Calculated properties

According to r2SCAN, HfRhPt (space group No. 194) has a B_0 of 221 GPa.

At the r2SCAN level, EuCl2F (space group C2/c) shows a hull distance of 31 meV/atom, a cohesive energy of 4.25 eV per atom and a ρ of 4.59 g/cc.

According to r²SCAN+U+rVV10, V2WO7 (space group No. 4) has a formation energy per atom of -2.33 eV per atom.

According to r2SCAN, Sc3Ni2IrAl3 (space group No. 189) has a partial DOS of Sc 3d states at E_F per eV and Sc atom of 0.98, a partial DOS of Ni 3d states at E_F per eV and Ni atom of 0.43, a partial DOS of Ir 5d states at E_F per eV and Ir atom of 0.38 and a partial DOS of Al 3p states at E_F per eV and Al atom of 0.56.

At the PBEsol+DMFT level, CuCd2Zn3O6 (space group R3) shows a maximum long-time d-shell magnetic moment in the paramagnetic phase of 0.943 Bohr magnetons and a largest instantaneous d-shell magnetic moment of 0.977 Bohr magnetons.

At the r2SCAN level, Zr2TaGe2 (space group No. 127) shows a mean Zr Bader volume of 14.8 Å³, a mean Ta Bader volume of 20.8 Å³ and a mean Ge Bader volume of 20.8 Å³.

At the r²SCAN+rVV10 level, C15H10KNO5 (space group No. 4) shows a hull distance of 175 meV/atom, a cohesive energy of 5.38 eV per atom and a ρ of 1.74 g/cc.

At the r2SCAN level, Ce3NCl3 (space group P21/m) shows a distance between the nearest cerium and nitrogen atoms of 2.44 Å and a distance between the nearest cerium and chlorine atoms of 2.83 Å.

According to r²SCAN+U, KCo(HCO2)3 (space group C2/c) has a spin-spiral stabilization energy relative to the most stable collinear configuration of 0.0 meV per magnetic atom, a spin-spiral turn angle between the closest neighbors that turn, measured from collinear alignment of 0.00 ° and a spin-spiral twist rate q of 0 ° per nm.

At the r2SCAN level, MnNi3Al2 (space group No. 164) shows an unscreened plasma energy of the conduction electrons of 3.81 eV, a lowest bare plasma energy over all polarisations of 3.30 eV, a lowest bulk plasmon energy of 16.72 eV, a plasmonic quality factor −ε_1/ε_2 at 633 nm of 0.14, an absorptance averaged over the solar spectrum in the opaque limit of 41 % and a daylight transmittance of a 10 nm film of 31 %.

According to HSE06, In(i) diffusion in β-silicon nitride (charge state +1) (remark: this method missed its lab check) has a migration energy barrier in the [0 0 1] direction of 0.05 eV.

According to r2SCAN, Ca3GaAlGe2 (space group Imm2) has an interband imaginary permittivity ε″ at 0.5 eV of 2.9, an interband imaginary permittivity ε″ at 0.75 eV of 5.4, an interband imaginary permittivity ε″ at 1 eV of 10, an interband imaginary permittivity ε″ at 1.25 eV of 12, an interband imaginary permittivity ε″ at 1.5 eV of 8.5 and an interband imaginary permittivity ε″ at 2 eV of 15.

According to r2SCAN, Rb2LuScS4 (space group No. 164) has a r2SCAN gap without SOC of 2.26 eV.

According to PBEsol, Ag2SOH2 (space group No. 31) (remark: doubtful) has a static relative permittivity of 9.6.

At the r2SCAN level, Fe2AlSn (space group No. 164) (remark: the magnetic order is undecided) shows a total magnetic moment per atom of 1.21 Bohr magnetons per atom.

At the r²SCAN+rVV10 level, Rb3Ce2ScTe6 (space group C2/m) shows a largest sphere-integrated spin magnetic moment of 1.05 Bohr magnetons.

At the r²SCAN+rVV10 level, C22H27Cl2NSn (space group No. 5) shows an EFG tensor eigenvalue V_zz for Cl of 10.1 ×10²¹ V/m², a chlorine electric field gradient (EFG) asymmetry parameter of 0.13, a Cl quadrupolar coupling constant C_Q (absolute value) of 19.9 MHz and a highest NQR transition frequency for Cl of 9.99 MHz.

According to r²SCAN+rVV10, La4IrSe2S(100) (space group No. 10) (top layer La, then La and IrSe) has a vacuum work function of 3.02 eV.

At the HSEsol+SOC level, MgHg7SSe7 (space group P3m1) (remark: doubtful: the gap is so narrow that the bands may be crossed or inverted) shows a calculated electronic band gap of 0.10 eV.

According to vdW-DF3-opt2, Sr6Pb12(OH)4S15Br2 (space group No. 8) has a total magnetic moment per atom of 0.00 Bohr magnetons per atom.

At the r²SCAN with HSE06 band edges level, Co on Hf's site in CuInHfS4 (space group Imma) (in the growth that favours it most) shows a formation energy at the VBM for charge state 0 of 1.58 eV, a formation energy at the VBM for charge state -1 of 1.60 eV and a formation energy at the VBM for charge state -2 of 2.79 eV.

According to r²SCAN+rVV10, Ag3ZrS4 (space group No. 215) has a modulus of elasticity in shear of 8.5 GPa, a Young's modulus E of 23.1 GPa, a Poisson's ratio of 0.36, a ρ of 4.09 g/cc, a bulk modulus of elasticity of 26.7 GPa and an A^U of 5.4.

According to vdW-DF3-opt2, double perovskite Sr2AlTaO6 (space group Fm-3m) (+1% biaxial strain in the (110) plane) has a reciprocal of the direction-averaged inverse hole effective mass of 1.153 m0.

According to r2SCAN, PtIn5 (space group No. 140) has a volume of 23.1 Å3/atom.